[DFT (LDA)] AuSn2In [P4/mmm, tetragonal]: unit cell volume (4 atoms) = 90.99 Å³